crystal; space group; functional; remark; result
cesium hexafluorobismuthate; R-3, No. 148; r2SCAN+rVV10; -; magnetic moment 0.00 μB/formula unit
AgFeH4; Cmmm, No. 65; LDA; another spin order may be lower; magnetic moment 1.83 μB/formula unit
CsCl-type cesium hydride; Pm-3m, No. 221; r2SCAN; -; total spin moment 0.00 μB per formula unit
Ba5VSn4O15; Cmmm, No. 65; r2SCAN; another spin order may be lower; magnetic moment 1.0 μB/formula unit
SrLaFeMoO6; P21/c, No. 14; r2SCAN; -; magnetic moment 3.0 μB per formula unit
Cr3NiPt12; P4/mmm, No. 123; r2SCAN; -; total spin moment 0.00 μB/formula unit
Ta3Mo4Sb; R3, No. 146; r2SCAN; -; total spin moment 0.00 μB per formula unit
Cs2CuAlCl5F; P21/m, No. 11; HSE06; -; net moment per formula unit 0.00 μB